| Formula | Symmetry | Theory | Remark | Migration barrier for O by vacancies along the easiest path, by HSE06 [eV] |
|---|---|---|---|---|
| La3NbO7 | Cmcm, orthorhombic | a search for hops corrected in HSE06 (with a learned potential, which alone relaxed some or all structures) | here with no correction for the supercell's size | 0.84 |